At the DFT-r2SCAN level, orthorhombic Sr$_{2}$CaBi$_{2}$Cu$_{2}$O$_{8}$ (Bi-2212) [Ccc2] shows a mean Cu spin magnetic moment including the spin polarization it induces of 0.56 Bohr magnetons.
At the DFT-r2SCAN level, Zr2ZnAl3 [R-3m] shows a bulk modulus B$_{0}$ of 121 GPa.
At the DFT-HSE06 level, interstitial Be in tetragonal BeHgSe$_{2}$ [I$\bar{4}$2d] (remark: further charges may be stable) shows a (+2/+1) double donor level above the valence band of 1.82 eV, a (+2/+1) double donor level below the conduction band of 0.04 eV, a (+1/0) donor level above the valence band of 1.86 eV and a (+1/0) donor level below the conduction band of 0.00 eV.
At the DFT-HSE06 level, monoclinic RbO$_{2}$F$_{2}$ [C2/m] shows a DOS near E$_{F}$ (about ±0.2 eV) of 0.593 states/eV per atom.
At the DFT-r2SCAN level, Cs3K2TcO6 [C2/m] shows an electron effective mass in a direction tilted 12 degrees from the perpendicular to the ab plane of 1.2 m_e, a m$_{e}$* at 12° from a of 1.7 m_e and a conduction-band effective mass along b of 1.9 m_e.
At the DFT-r2SCAN level, tetragonal PtRh$_{4}$La$_{2}$Sb$_{3}$ [P$\bar{4}$m2] shows a perceptual lightness L* of 75, a CIELAB a* (+ red, − green) of 2, a b* value of 4 and a C*$_{ab}$ of 4.
According to DFT-r2SCAN, tetragonal RuAcAsH [P4/nmm] has an actinium electric field gradient (V$_{zz}$) of -6.68 ×10²¹ V/m², an EFG asymmetry (Ac) of 0.00, a ruthenium electric field gradient (V$_{zz}$) of 0.51 ×10²¹ V/m², an EFG asymmetry (Ru) of 0.00, a magnitude of C$_{Q}$(Ru) of 5.70 MHz and a highest Ru NQR frequency of 1.71 MHz.
According to r2SCAN + spin-orbit coupling, conduction-band electrons in orthorhombic Ag$_{3}$PSe$_{4}$ [Pmn2$_{1}$] (remark: The undoped crystal's own electrons and holes change the coefficient by 10 μV/K or more up to 10¹⁸ per cm³ at 900 K, and the second set's often at heavier doping and lower temperature too. Those values hang on the gap, and on giving electrons and holes the same relaxation time. r2SCAN usually makes a gap too narrow. HSE06 gives these bands a gap of 1.40 eV) has a (PF/τ)_max (300 K, abs(S) ≥ 100 μV/K) of 1.7 ×10¹⁰ W/(m K² s), a (PF/τ)_max (600 K, abs(S) ≥ 100 μV/K) of 4.8 ×10¹⁰ W/(m K² s) and a (PF/τ)_max (900 K, abs(S) ≥ 100 μV/K) of 18 ×10¹⁰ W/(m K² s).
According to DFT-r2SCAN, monoclinic RhScP [P2$_{1}$/m] has a volume per atom of 15.1 Å³/atom.
According to optPBE-vdW, tetragonal Al$_{3}$Rh$_{2}$Ta [P4/mmm] has a heat of formation of -0.78 eV atom⁻¹.
At the DFT-r2SCAN level, tetragonal ZnCoY$_{2}$C [P4/mmm] shows an yttrium 4d density of states at the Fermi energy per eV per yttrium atom of 0.60, a cobalt 3d density of states at the Fermi energy per eV per cobalt atom of 0.60, a zinc 3d density of states at the Fermi energy per eV per zinc atom of 0.010 and a carbon 2p density of states at the Fermi energy per eV per carbon atom of 0.17.
According to DFT-r2SCAN, Gd4TiO4Se4 [C2/m] has a conduction-band effective mass along b of 0.24 m_e, an electron effective mass at 10° from the normal to the bc plane of 3.1 m_e and an electron effective mass along a direction 10° from [001] of 25 m_e.